When YNi₂Si₃ [I4/mmm, tetragonal] is calculated with r2SCAN, the cell volume V (24 atoms) is 360.2 Å³. When Cu₂AlGaSe₄ [I4̄, tetragonal] is calculated with PBEsol, the unit cell volume is 342.9 Å³ and the number of formula units Z is 2. When ideal beta-cristobalite germanium(IV) oxide is calculated with MACE-MPA-0 (machine-learned potential), the cell volume is 512.8 Å³ and the number of atoms in the cell is 24. We ran PET-OMat-S (machine-learned potential) on PbVF₆ [R3̄, rhombohedral] and found that its cell volume V (hexagonal axes, Z = 3) is 457.5 Å³. When CuGaSSe [P3m1] is calculated with PBE+D3(BJ)-ATM, the unit-cell volume is 170.3 Å³ and the number of atoms in the cell is 8. When dinickel boride (Ni₂B) [I4/mcm, tetragonal] is calculated with r2SCAN, the unit cell volume is 102.3 Å³, the number of formula units Z is 4 and the volume per atom is 8.526 Å³. We ran r2SCAN on CaGe7P10 [P1] and found that its volume of the conventional unit cell (18 atoms) is 392.6 Å³. When NiAs-type baria [P6₃/mmc, hexagonal] is calculated with PBE, the volume of the unit cell (4 atoms) is 83.56 Å³.